DFT results

r2SCAN run on manganese iron selenide (MnFeSe₂) in I4̄2d finished: cell volume V = 378.1 Å³, number of formula units Z = 4
PET-OMat-S (machine-learned potential) run on IrCo₃ intermetallic in Pm3̄m finished: unit-cell volume = 47.35 Å³, number of formula units Z = 1